Compound & Symmetry & System & Method & Result \\
\hline
TaPtCoAl & P4mm & - & DFT-r2SCAN & resistivity times mean free path, ρλ (in the basal plane) 12.15 10⁻¹⁶ Ω m²; resistivity times mean free path, ρλ (along c) 18.05 10⁻¹⁶ Ω m² \\
HfSc2Ru3 & P4/mmm & - & DFT-PBEsol & resistivity times mean free path, ρλ (in the basal plane) 8.123 10⁻¹⁶ Ω m²; resistivity times mean free path, ρλ (along c) 8.641 10⁻¹⁶ Ω m²; Poisson's ratio (Hill average) 0.305; longitudinal speed of sound in a polycrystal 5.319 km/s; transverse speed of sound in a polycrystal 2.816 km/s; elastic Debye temperature 371.1 K \\
Sr2LaNi & P4mm & in the Ca2LaNi lattice & DFT-r2SCAN & resistivity times mean free path, ρλ (in the basal plane) 18.34 10⁻¹⁶ Ω m²; resistivity times mean free path, ρλ (along c) 27.59 10⁻¹⁶ Ω m² \\
Ti2InAlC & P4/mmm & - & DFT-PBEsol & resistivity times mean free path, ρλ (in the basal plane) 12.89 10⁻¹⁶ Ω m²; resistivity times mean free path, ρλ (along c) 11.82 10⁻¹⁶ Ω m²; Poisson's ratio (Hill average) 0.270; longitudinal speed of sound in a polycrystal 6.647 km/s; transverse speed of sound in a polycrystal 3.731 km/s; elastic Debye temperature 506.9 K \\
TaAg2In & P4mm & in the ZrAg2In lattice & DFT-r2SCAN & resistivity times mean free path, ρλ (in the basal plane) 12.87 10⁻¹⁶ Ω m²; resistivity times mean free path, ρλ (along c) 16.81 10⁻¹⁶ Ω m² \\
InGa & P-6m2 & - & WC & resistivity times mean free path, ρλ (in the basal plane) 7.396 10⁻¹⁶ Ω m²; resistivity times mean free path, ρλ (along c) 6.273 10⁻¹⁶ Ω m² \\
Mo2CuAl & I4/mmm & - & DFT-r2SCAN & resistivity times mean free path, ρλ (in the basal plane) 7.560 10⁻¹⁶ Ω m²; resistivity times mean free path, ρλ (along c) 14.56 10⁻¹⁶ Ω m² \\
TiLi2 & P6/mmm & - & DFT-r2SCAN & resistivity times mean free path, ρλ (in the basal plane) 17.65 10⁻¹⁶ Ω m²; resistivity times mean free path, ρλ (along c) 6.080 10⁻¹⁶ Ω m² \\